Computed values

When TiPt2Cu2 (space group C2/m) is calculated with r2SCAN, the C46 is -0.1 GPa.
We ran r2SCAN with HSE06 band edges on a Fe-for-Sc substitution in ordered Sc0.5Al0.5N (space group Pmc2_1) and found that its unpaired-electron count n_unp at a net charge of +3 is 2, its unpaired-electron count n_unp at a net charge of +2 is 3, its unpaired-electron count n_unp at a net charge of +1 is 4, its unpaired-electron count n_unp at a net charge of 0 is 5, its unpaired-electron count n_unp at a net charge of -1 is 4 and its unpaired-electron count n_unp at a net charge of -2 is 3.
When rhombohedral GeTe is calculated with r2SCAN + spin-orbit coupling (remark: The undoped crystal's own electrons and holes change the coefficient by 10 μV/K or more up to 10¹⁸ per cm³ at 600 K and up to 10¹⁹ at 900 K, and the second set's often at heavier doping and lower temperature too. Those values hang on the gap, and on giving electrons and holes the same relaxation time. r2SCAN usually makes a gap too narrow. HSE06 gives these bands a gap of 0.61 eV), the intrinsic Seebeck coefficient at 300 K with DOS scattering is -312 μV K⁻¹, the intrinsic Seebeck coefficient at 600 K with DOS scattering is -98 μV K⁻¹ and the intrinsic Seebeck coefficient at 900 K with DOS scattering is -8 μV K⁻¹.
We ran r2SCAN on Mg6RhBi2 (space group P-62m) and found that its density of electronic states at εF is 0.41 per eV per atom.